Sb₂AlAs₃ (I4̄m2, No. 119); PET-OMAD-S (machine-learned potential); cell volume: 335.5 Å³; number of atoms in the cell: 12
Hg2CuTi-type Ti₂CoSi; LDA; cell volume: 204.0 Å³; number of atoms in the cell: 16; volume per atom: 12.75 Å³
TiNb₂C₂ (Immm, No. 71); HISS+SOC; cell volume (Z = 2): 126.0 Å³
Cd4S3Te (R3m); PBEsol; cell volume (hexagonal axes, 24 atoms): 644.7 Å³
HfGa₂ (I4₁/amd, No. 141); PET-OMAD-S (machine-learned potential); cell volume (24 atoms): 406.7 Å³; volume per atom: 16.95 Å³
BiAs₃Se₂Te₄ (Imm2, No. 44); PBEsol; cell volume (Z = 2): 519.3 Å³
SbAsTe₃ (Pnma, No. 62); r2SCAN+D3(BJ)-ATM; cell volume: 635.0 Å³; number of formula units Z: 4; volume per atom: 31.75 Å³
BiSb3Sn4O14 (R-3m); MACE-MPA-0+D3(BJ) (machine-learned potential); cell volume (hexagonal axes, Z = 3): 886.4 Å³